Rb2AgCrI6 [P-3m1, #164] (non-spin-polarized) was studied in GGA-PBEsol, where its E − E(FM start) equals 1757 meV per Cr atom.
SrCrF4 [I4/mcm] (spins alternating (101) planes) was studied in LDA+U (remark: doubtful: it includes the strain energy of another functional's geometry), where its E − E(FM start) equals -0.93 meV per Cr atom.